We ran r2SCAN meta-GGA on CaReO₃ [Pnma, no. 62] and found that its spontaneous weak-ferromagnetic magnetisation μ_0M is 26.5 mT.